We ran r2SCAN shifted to the HSE06 gap + SOC on triclinic Li2Ba6Pb3(P4O13)2(P2O7)2 (space group P-1) and found that its static refractive index n(0) is 1.71, its clamped-ion dielectric permittivity ε(∞) is 2.92, its n at 589 nm is 1.73, its long-wavelength birefringence is 0.012, its optical birefringence at 589 nm is 0.013 and its Abbe number is 49. When monoclinic Ba2SiSe5 (space group Cm) is calculated with r2SCAN+rVV10 shifted to the HSE06 gap, the static refractive index n(0) is 2.40, the clamped-ion dielectric permittivity ε(∞) is 5.75, the n at 589 nm is 2.60, the long-wavelength birefringence is 0.147, the optical birefringence at 589 nm is 0.179 and the direct-transition absorption onset at α = 1 × 10⁴ cm⁻¹ is 2.14 eV. We ran r2SCAN+rVV10 shifted to the HSE06 gap on monoclinic C12H20N2O (space group P2_1) and found that its static refractive index n(0) is 1.69, its clamped-ion dielectric permittivity ε(∞) is 2.87, its n at 589 nm is 1.73, its long-wavelength birefringence is 0.193, its optical birefringence at 589 nm is 0.225 and its Abbe number is 27. When rhombohedral Ca2TmPaO6 (space group R3) is calculated with r2SCAN shifted to the HSE06 gap, the static refractive index n(0) is 1.88, the clamped-ion dielectric permittivity ε(∞) is 3.55, the n at 589 nm is 1.91, the long-wavelength birefringence is 0.016, the optical birefringence at 589 nm is 0.016 and the Abbe number is 45. In the lab, Bi2VO5.5 (alloy) shows a refractive index of 2.42 (visible range, exact wavelength not stated; sol-gel film annealed at 650 C, spectroscopic ellipsometry). We ran r2SCAN shifted to the HSE06 gap + SOC on triclinic Bi4V2O11 (space group P1) and found that its static refractive index n(0) is 2.17, its clamped-ion dielectric permittivity ε(∞) is 4.70, its n at 589 nm is 2.26, its long-wavelength birefringence is 0.088, its optical birefringence at 589 nm is 0.100 and its Abbe number is 17. We ran r2SCAN+rVV10 shifted to the HSE06 gap on orthorhombic LaAg5Te4 (space group Immm) and found that its static refractive index n(0) is 3.33, its clamped-ion dielectric permittivity ε(∞) is 11.1, its n at 589 nm is 3.63, its long-wavelength birefringence is 0.489, its optical birefringence at 589 nm is 0.622 and its direct-transition absorption onset at α = 1 × 10⁴ cm⁻¹ is 0.70 eV. We ran r2SCAN shifted to the HSE06 gap on monoclinic InNb(PO4)2 (space group C2/m) and found that its static refractive index n(0) is 1.89, its clamped-ion dielectric permittivity ε(∞) is 3.58, its n at 589 nm is 1.97, its long-wavelength birefringence is 0.058, its optical birefringence at 589 nm is 0.086 and its Abbe number is 13. We ran r2SCAN+rVV10 shifted to the HSE06 gap on SrMgSbBr (space group R-3m) and found that its static refractive index n(0) is 2.49, its clamped-ion dielectric permittivity ε(∞) is 6.20, its n at 589 nm is 2.78, its long-wavelength birefringence is 0.065, its optical birefringence at 589 nm is 0.141 and its direct-transition absorption onset at α = 1 × 10⁴ cm⁻¹ is 2.84 eV. When Ho-211 (BaHo2CuO5) is calculated with r2SCAN shifted to the HSE06 gap, the static refractive index n(0) is 2.00, the clamped-ion dielectric permittivity ε(∞) is 4.01, the n at 589 nm is 2.05, the long-wavelength birefringence is 0.084, the optical birefringence at 589 nm is 0.108 and the Abbe number is 27. When C8H13Cl2N5O4Zn (space group P-1) is calculated with r2SCAN+rVV10 shifted to the HSE06 gap, the static refractive index n(0) is 1.72, the clamped-ion dielectric permittivity ε(∞) is 2.95, the n at 589 nm is 1.75, the long-wavelength birefringence is 0.259, the optical birefringence at 589 nm is 0.292 and the Abbe number is 27. We ran r2SCAN shifted to the HSE06 gap on orthorhombic Na2LiAgCl4 (space group Imma) and found that its static refractive index n(0) is 1.71, its clamped-ion dielectric permittivity ε(∞) is 2.92, its n at 589 nm is 1.73, its long-wavelength birefringence is 0.002, its optical birefringence at 589 nm is 0.003 and its Abbe number is 44. When tetragonal Fr2PCl5 (space group I4mm) is calculated with r2SCAN+rVV10 shifted to the HSE06 gap, the static refractive index n(0) is 1.83, the clamped-ion dielectric permittivity ε(∞) is 3.33, the n at 589 nm is 1.88, the long-wavelength birefringence is 0.169, the optical birefringence at 589 nm is 0.209 and the Abbe number is 20. We ran r2SCAN shifted to the HSE06 gap + SOC on monoclinic LiTlHPO3 (space group C2) and found that its static refractive index n(0) is 1.87, its clamped-ion dielectric permittivity ε(∞) is 3.48, its n at 589 nm is 1.91, its long-wavelength birefringence is 0.037, its optical birefringence at 589 nm is 0.047 and its Abbe number is 25. We ran r2SCAN+U shifted to the HSE06 gap on BiCo4O8 (space group C2/m) and found that its static refractive index n(0) is 2.56, its clamped-ion dielectric permittivity ε(∞) is 6.54, its n at 589 nm is 2.88, its long-wavelength birefringence is 0.208, its optical birefringence at 589 nm is 0.338 and its direct-transition absorption onset at α = 1 × 10⁴ cm⁻¹ is 2.29 eV. When trigonal Rb3CaMg2Br9 (space group P-3m1) is calculated with r2SCAN+rVV10 shifted to the HSE06 gap, the static refractive index n(0) is 1.76, the clamped-ion dielectric permittivity ε(∞) is 3.10, the n at 589 nm is 1.79, the long-wavelength birefringence is 0.001, the optical birefringence at 589 nm is 0.001 and the Abbe number is 34. When hexagonal GdH3 (gadolinium trihydride) (space group P6_3/mmc) is calculated with r2SCAN shifted to the HSE06 gap, the static refractive index n(0) is 2.62, the clamped-ion dielectric permittivity ε(∞) is 6.84, the n at 589 nm is 3.02, the long-wavelength birefringence is 0.120, the optical birefringence at 589 nm is 0.052 and the direct-transition absorption onset at α = 1 × 10⁴ cm⁻¹ is 2.22 eV. We ran r2SCAN shifted to the HSE06 gap on orthorhombic Cu5PSe4Cl2 (space group Amm2) and found that its static refractive index n(0) is 2.87, its clamped-ion dielectric permittivity ε(∞) is 8.22, its n at 589 nm is 3.53, its long-wavelength birefringence is 0.106, its optical birefringence at 589 nm is 0.215 and its direct-transition absorption onset at α = 1 × 10⁴ cm⁻¹ is 1.92 eV. We ran r2SCAN+rVV10 shifted to the HSE06 gap on trigonal CdZrCl6 (space group P-31m) and found that its static refractive index n(0) is 1.86, its clamped-ion dielectric permittivity ε(∞) is 3.46, its n at 589 nm is 1.91, its long-wavelength birefringence is 0.082, its optical birefringence at 589 nm is 0.089 and its Abbe number is 25. We ran r2SCAN+rVV10 shifted to the HSE06 gap on tetragonal K2AsBr5 (space group I4mm) and found that its static refractive index n(0) is 1.98, its clamped-ion dielectric permittivity ε(∞) is 3.94, its n at 589 nm is 2.09, its long-wavelength birefringence is 0.243, its optical birefringence at 589 nm is 0.314 and its Abbe number is 12. We ran r2SCAN shifted to the HSE06 gap on Cu2AsO5 (space group Cmcm) and found that its static refractive index n(0) is 3.09, its clamped-ion dielectric permittivity ε(∞) is 9.57, its n at 589 nm is 2.94, its long-wavelength birefringence is 0.704, its optical birefringence at 589 nm is 0.236 and its direct-transition absorption onset at α = 1 × 10⁴ cm⁻¹ is 1.12 eV. We ran r2SCAN shifted to the HSE06 gap on cubic dicalcium stannide and found that its static refractive index n(0) is 3.17, its clamped-ion dielectric permittivity ε(∞) is 10.0, its n at 589 nm is 3.15, its direct-transition absorption onset at α = 1 × 10⁴ cm⁻¹ is 1.21 eV, its computed absorption edge offset above E_g is 0.17 eV and its direct-transition absorption onset at α = 10 × 10⁴ cm⁻¹ is 1.46 eV. We ran r2SCAN+U shifted to the HSE06 gap on CaWF5 (space group C2/c) and found that its static refractive index n(0) is 1.52, its clamped-ion dielectric permittivity ε(∞) is 2.31, its n at 589 nm is 1.53, its long-wavelength birefringence is 0.014, its optical birefringence at 589 nm is 0.016 and its Abbe number is 55. When Ba2CoF6 (space group P-1) is calculated with r2SCAN+U shifted to the HSE06 gap, the static refractive index n(0) is 1.58, the clamped-ion dielectric permittivity ε(∞) is 2.49, the n at 589 nm is 1.59, the long-wavelength birefringence is 0.002, the optical birefringence at 589 nm is 0.001 and the Abbe number is 81. When CaNb3O6 (space group Immm) is calculated with r2SCAN shifted to the HSE06 gap, the static refractive index n(0) is 4.08, the clamped-ion dielectric permittivity ε(∞) is 16.6, the n at 589 nm is 2.39, the long-wavelength birefringence is 1.416, the optical birefringence at 589 nm is 0.683 and the direct-transition absorption onset at α = 1 × 10⁴ cm⁻¹ is 0.57 eV. When monoclinic ordered Hg0.5Cd0.5GeO3 (space group C2/c) is calculated with r2SCAN shifted to the HSE06 gap, the static refractive index n(0) is 1.89, the clamped-ion dielectric permittivity ε(∞) is 3.59, the n at 589 nm is 1.94, the long-wavelength birefringence is 0.106, the optical birefringence at 589 nm is 0.112 and the Abbe number is 29. We ran r2SCAN+rVV10 shifted to the HSE06 gap on orthorhombic Cs2ZnTe2 (space group Ibam) and found that its static refractive index n(0) is 2.19, its clamped-ion dielectric permittivity ε(∞) is 4.79, its n at 589 nm is 2.34, its long-wavelength birefringence is 0.116, its optical birefringence at 589 nm is 0.143 and its Abbe number is 10. When orthorhombic TiSnS3 (space group Pnma) is calculated with r2SCAN+rVV10 shifted to the HSE06 gap, the static refractive index n(0) is 3.53, the clamped-ion dielectric permittivity ε(∞) is 12.4, the n at 589 nm is 4.09, the long-wavelength birefringence is 0.125, the optical birefringence at 589 nm is 0.293 and the direct-transition absorption onset at α = 1 × 10⁴ cm⁻¹ is 1.03 eV. We ran r2SCAN shifted to the HSE06 gap on orthorhombic KTl2AgF8 (space group Pmmm) and found that its static refractive index n(0) is 1.70, its clamped-ion dielectric permittivity ε(∞) is 2.89, its n at 589 nm is 1.77, its long-wavelength birefringence is 0.012, its optical birefringence at 589 nm is 0.018 and its direct-transition absorption onset at α = 1 × 10⁴ cm⁻¹ is 2.17 eV. We ran r2SCAN+rVV10 shifted to the HSE06 gap on triclinic C10H8N2O4S (space group P-1) and found that its static refractive index n(0) is 1.86, its clamped-ion dielectric permittivity ε(∞) is 3.46, its n at 589 nm is 1.95, its long-wavelength birefringence is 0.547, its optical birefringence at 589 nm is 0.678 and its Abbe number is 11. When monoclinic KPb2Cl5 (potassium lead chloride) (space group P2_1/c) is calculated with r2SCAN shifted to the HSE06 gap + SOC, the static refractive index n(0) is 2.06, the clamped-ion dielectric permittivity ε(∞) is 4.24, the n at 589 nm is 2.14, the long-wavelength birefringence is 0.019, the optical birefringence at 589 nm is 0.020 and the Abbe number is 18. When trigonal RbLiPtBr6 (space group P312) is calculated with r2SCAN+rVV10 shifted to the HSE06 gap, the static refractive index n(0) is 2.01, the clamped-ion dielectric permittivity ε(∞) is 4.04, the n at 589 nm is 2.17, the long-wavelength birefringence is 0.062, the optical birefringence at 589 nm is 0.107 and the Abbe number is 6.2. We ran r2SCAN+rVV10 shifted to the HSE06 gap on triclinic C17H12N2 (space group P-1) and found that its static refractive index n(0) is 1.88, its clamped-ion dielectric permittivity ε(∞) is 3.55, its n at 589 nm is 1.98, its long-wavelength birefringence is 0.685, its optical birefringence at 589 nm is 0.853 and its Abbe number is 11.